With r²SCAN, from the elastic constants, we obtain for trigonal AlTiTaO6 in P321 a longitudinal sound speed of a polycrystal of 7.96 km/s, a shear sound speed of a polycrystal of 4.40 km/s and a Debye temperature from the elastic constants of 675 K.